DFT results

compound, space group, case, method, result
C₂₃H₃₂O₆, P1, -, r2SCAN+rVV10, nearest neighbours (H–O) 0.97 Å; nearest neighbours (C–H) 1.08 Å; nearest neighbours (C–O) 1.22 Å; nearest neighbours (C–C) 1.35 Å
BiMnS₂Cl(100) slab, Pnma, half a plane of S termination above Bi, r2SCAN, outer atoms move out from slab middle (S) 0.07 Å
Nb₂Al, I4/mmm, -, HSE06, density of states within about 0.2 eV of the Fermi level 0.859 states/eV per atom; mean Fermi velocity 3.174 10⁵ m/s; shear modulus (Hill average) 26.88 GPa; Young's modulus (Hill average) 76.11 GPa; elastic constant C11 201.2 GPa; elastic constant C12 185.2 GPa
TlMnAs3S6, P31c, -, r2SCAN and PBEsol+U, largest longitudinal e 0.62 C/m²; largest longitudinal d 7.5 pC/N; size of hydrostatic d 8.4 pC/N; largest longitudinal g 56.5 mV m/N; largest thickness coupling k2 2.8 %; largest clamped film e31f 0.13 C/m²
LaPt₅Ga₂, Immm, -, r2SCAN, shear modulus 58.7 GPa; Young's modulus 158 GPa; Poisson ratio 0.34; density 14.7 g/cm³; hydrostatic bulk modulus 165 GPa; universal anisotropy index 0.39
In2AlBN4, Amm2, -, PET-MAD-S 1.6 (machine-learned potential), volume 11 Å³/atom
RuZn₃, I4/mmm, -, r2SCAN, plasma frequency 3.39 eV; rms Fermi velocity 5.82 ×10⁵ m/s; resistivity times mean free path 25.9 ×10⁻¹⁶ Ω m²; lowest plasma frequency 3.05 eV; highest plasma frequency 3.55 eV; resistivity times mean free path along best axis 23.6 ×10⁻¹⁶ Ω m²
AlSi₆, P3̄m1, -, r2SCAN, volume 20 Å³/atom